{"compound": "trigonal SrLa3Al8 intermetallic", "space_group": "P3m1, no. 156", "method": "r2SCAN", "hyperbolic window width [eV]": 0.00, "average interband ε₂ between 800 and 2500 nm": 43}
{"compound": "Ca2La2Pd3", "space_group": "R-3m", "method": "r2SCAN", "hyperbolic window width [eV]": 0.00, "average interband ε₂ between 800 and 2500 nm": 32}
{"compound": "Ca2CuZn4Ga3", "space_group": "P-4m2", "method": "r2SCAN", "hyperbolic window width [eV]": 0.00, "average interband ε₂ between 800 and 2500 nm": 32}
{"compound": "rhombohedral Sc4Ni2RhCu intermetallic", "space_group": "R-3m, no. 166", "method": "r2SCAN", "hyperbolic window width [eV]": 0.00, "average interband ε₂ between 800 and 2500 nm": 28}
{"compound": "orthorhombic YAg2Sn intermetallic", "space_group": "Pmmn, no. 59", "method": "r2SCAN", "hyperbolic window width [eV]": 0.00, "average interband ε₂ between 800 and 2500 nm": 31}
{"compound": "tetragonal Ca3Pd5Ga2 intermetallic", "space_group": "P4/mbm, no. 127", "method": "r2SCAN", "hyperbolic window width [eV]": 0.00, "average interband ε₂ between 800 and 2500 nm": 39}
{"compound": "monoclinic CaPt3Al6 intermetallic", "space_group": "P21/m, no. 11", "method": "r2SCAN", "hyperbolic window width [eV]": 0.00, "average interband ε₂ between 800 and 2500 nm": 30}
{"compound": "tetragonal Y2Pt3InGa4 intermetallic", "space_group": "P-4m2, no. 115", "method": "r2SCAN", "hyperbolic window width [eV]": 0.00, "average interband ε₂ between 800 and 2500 nm": 32}
{"compound": "hcp lead", "method": "r2SCAN", "hyperbolic window width [eV]": 0.00, "average interband ε₂ between 800 and 2500 nm": 25}
{"compound": "orthorhombic rubidium gold hydride Rb7Au5H2", "space_group": "Immm, no. 71", "method": "r2SCAN", "hyperbolic window width [eV]": 0.00, "average interband ε₂ between 800 and 2500 nm": 6.9}
{"compound": "Ca2Ir2Zn3Ga", "space_group": "Cm", "method": "r2SCAN", "hyperbolic window width [eV]": 0.00, "average interband ε₂ between 800 and 2500 nm": 38}
{"compound": "tetragonal BaCu2GaSn intermetallic", "space_group": "P4/nmm, no. 129", "method": "r2SCAN", "hyperbolic window width [eV]": 0.00, "average interband ε₂ between 800 and 2500 nm": 37}
{"compound": "orthorhombic Nb3Ni intermetallic", "space_group": "Cmmm, no. 65", "method": "r2SCAN", "hyperbolic window width [eV]": 0.00, "average interband ε₂ between 800 and 2500 nm": 62}
{"compound": "Sc5HfN4", "space_group": "C2/m", "method": "r2SCAN", "hyperbolic window width [eV]": 0.00, "average interband ε₂ between 800 and 2500 nm": 25}
{"compound": "tetragonal RuRh5 intermetallic", "space_group": "P4/mmm, no. 123", "method": "r2SCAN", "hyperbolic window width [eV]": 0.00, "average interband ε₂ between 800 and 2500 nm": 79}
{"compound": "BaNi2Ga9", "space_group": "P6/mmm", "method": "r2SCAN", "hyperbolic window width [eV]": 0.00, "average interband ε₂ between 800 and 2500 nm": 53}
{"compound": "rhombohedral C3N3OZr8", "space_group": "R-3m, no. 166", "method": "r2SCAN", "hyperbolic window width [eV]": 0.00, "average interband ε₂ between 800 and 2500 nm": 30}
{"compound": "orthorhombic NiPd intermetallic", "space_group": "Pmma, no. 51", "method": "r2SCAN", "hyperbolic window width [eV]": 0.00, "average interband ε₂ between 800 and 2500 nm": 46}
{"compound": "Ba3ZnIn2", "space_group": "Cmmm", "method": "r2SCAN", "hyperbolic window width [eV]": 0.00, "average interband ε₂ between 800 and 2500 nm": 29}
{"compound": "tetragonal P2SSc4Se", "space_group": "I-4m2, no. 119", "method": "r2SCAN", "hyperbolic window width [eV]": 0.00, "average interband ε₂ between 800 and 2500 nm": 7.4}
{"compound": "orthorhombic LaZrCu10 intermetallic", "space_group": "Pmmm, no. 47", "method": "r2SCAN", "hyperbolic window width [eV]": 0.00, "average interband ε₂ between 800 and 2500 nm": 44}
{"compound": "monoclinic Ca2LaNi4Al2 intermetallic", "space_group": "C2/m, no. 12", "method": "r2SCAN", "hyperbolic window width [eV]": 0.00, "average interband ε₂ between 800 and 2500 nm": 33}
{"compound": "tetragonal NiRh5Zn4 intermetallic", "space_group": "P4/mmm, no. 123", "method": "r2SCAN", "hyperbolic window width [eV]": 0.00, "average interband ε₂ between 800 and 2500 nm": 33}
{"compound": "CaNiCuZn", "space_group": "R3m", "method": "r2SCAN", "hyperbolic window width [eV]": 0.00, "average interband ε₂ between 800 and 2500 nm": 18}
{"compound": "Au2ZnSn", "space_group": "P21/m", "method": "r2SCAN", "hyperbolic window width [eV]": 0.00, "average interband ε₂ between 800 and 2500 nm": 60}
{"compound": "orthorhombic La3Pt2Sn7 intermetallic", "space_group": "Cmmm, no. 65", "method": "r2SCAN", "hyperbolic window width [eV]": 0.00, "average interband ε₂ between 800 and 2500 nm": 37}
{"compound": "rhombohedral MgZr3Ni8 intermetallic", "space_group": "R3m, no. 160", "method": "r2SCAN", "hyperbolic window width [eV]": 0.00, "average interband ε₂ between 800 and 2500 nm": 60}
{"compound": "hexagonal CaMgRh intermetallic", "space_group": "P-62m, no. 189", "method": "r2SCAN", "hyperbolic window width [eV]": 0.00, "average interband ε₂ between 800 and 2500 nm": 43}
{"compound": "tetragonal MnRhCuZn intermetallic", "space_group": "I-4m2, no. 119", "method": "r2SCAN", "hyperbolic window width [eV]": 0.00, "average interband ε₂ between 800 and 2500 nm": 41}
{"compound": "V6Mo5Sn", "space_group": "Immm", "method": "r2SCAN", "hyperbolic window width [eV]": 0.00, "average interband ε₂ between 800 and 2500 nm": 65}
{"compound": "tetragonal NiAgAl2 intermetallic", "space_group": "P4/mmm, no. 123", "method": "r2SCAN", "hyperbolic window width [eV]": 0.00, "average interband ε₂ between 800 and 2500 nm": 9.1}
{"compound": "rhombohedral Y2Ag2Zn15 intermetallic", "space_group": "R-3m, no. 166", "method": "r2SCAN", "hyperbolic window width [eV]": 0.00, "average interband ε₂ between 800 and 2500 nm": 49}